compound, symmetry, case, method, result
F5 Mn1 V1, C2/c, "(0 0 1) surface, top layer half a layer of MnF, then F", r2SCAN+U, μ_loc (topmost Mn atoms) 4.11 μB; μ_loc (topmost V atoms) 1.48 μB
Sc2CrC3, Pbam, "(010) surface, ending in C over Sc", DFT (r2SCAN), μ_loc (topmost Cr atoms) 1.60 μB